magnesite (MgCO3) (R-3c) was studied in PET-OMAD-S (machine-learned potential), where its cell volume (hexagonal axes, 30 atoms) equals 279.2 Å³.
Within DFT (PBEsol), Ag2Au5 (R-3m) is found to have a cell volume (hexagonal axes) of 354.6 Å³, a number of formula units Z of 3 and a volume per atom of 16.89 Å³.
monoclinic Sc4SnO8 (No. 12) was studied in MACE-MPA-0 (machine-learned potential), where its cell volume equals 361.6 Å³ and its number of atoms in the cell equals 26.
triclinic Ti4Ru2Ir (No. 2) was studied in PET-OMat-S (machine-learned potential), where its cell volume equals 209.3 Å³ and its number of atoms in the cell equals 14.
tetragonal Th2AsPTe2 (No. 115) was studied in DFT (PBEsol), where its cell volume (6 atoms) equals 155.3 Å³.
CoNi3Cu4 (P4mm) was studied in DFT (PBEsol), where its cell volume (Z = 1) equals 86.84 Å³.
Ge2SiC (P3m1) was studied in DFT (PBEsol), where its cell volume (4 atoms) equals 65.27 Å³.
Within LAK, tetragonal Cs2SrCdBi2 (No. 115) is found to have a cell volume of 278.4 Å³ and a number of formula units Z of 1.